{"formula": "Al4 Co2 Mn1", "sg": "R-3m", "xc": "r2SCAN", "cell volume V (hexagonal axes) [Å³]": 277.8, "number of atoms in the cell": 21}
{"formula": "Li3 Nb1 S4", "sg": "P-43m", "xc": "PBEsol", "cell volume V [Å³]": 217.2, "number of atoms in the cell": 8}
{"formula": "Sb1 Se3 Y4", "sg": "I4/mmm", "xc": "r2SCAN", "cell volume V [Å³]": 407.8, "number of formula units Z": 2}
{"formula": "Ti1 V4 W1", "sg": "F-43m", "xc": "LDA", "cell volume V (24 atoms) [Å³]": 327.3}
{"formula": "Ba1 K1", "sg": "Pm-3m", "xc": "optB88-vdW", "cell volume V [Å³]": 117.1, "number of formula units Z": 1, "volume per atom [Å³]": 58.55}
{"formula": "Al3 In9 Ru4", "sg": "P1", "xc": "r2SCAN", "cell volume V [Å³]": 336.3, "number of formula units Z": 1}
{"formula": "Ge1 Ni2 Si1", "sg": "Pmn21", "xc": "PBE", "cell volume V [Å³]": 103.8, "number of formula units Z": 2}
{"formula": "Na1 Sn1 Tl2", "sg": "I4/mmm", "xc": "r2SCAN", "cell volume V (Z = 2) [Å³]": 220.7}